Computed values

GaPt<sub>4</sub>Y<sub>4</sub> (C2/m, no. 12)
functional: MS-PBEl
volume of the unit cell (18 atoms): 389.0 Å³

Al<sub>4</sub>Cr<sub>2</sub>Sc (I4/mmm, no. 139)
functional: r²SCAN
cell volume (Z = 2): 224.7 Å³

NbZrBa<sub>2</sub>O<sub>6</sub> (Fm-3m, no. 225)
functional: PBEsol
unit cell volume (Z = 4): 573.8 Å³

Co<sub>2</sub>MgO<sub>4</sub> (Fd-3m, no. 227)
functional: r2SCAN+U
cell volume V (Z = 8): 529.2 Å³